DFT results

r2SCAN with HSE06 band edges predicts that an O_i center in calcio-olivine (Ca2SiO4) has a ZPL energy for electron capture by the 0 charge state of 3.33 eV and a reorganisation energy λ for electron capture by a centre of charge 0 of 3.68 eV.
r2SCAN+rVV10 with HSE06 band edges gives a P_S center in RbKS in Pnma a ZPL position for hole capture by a center of charge -1 of 2.12 eV, a lattice relaxation energy for hole capture by the -1 charge state of 0.51 eV, an avg. phonon energy (h⁺ capture at q = -1) of 19 meV, a Huang–Rhys factor S (lower bound, hole capture, q = -1) of 26.4 and a peak photon energy emitted if hole capture by the -1 charge state is radiative of 1.61 eV.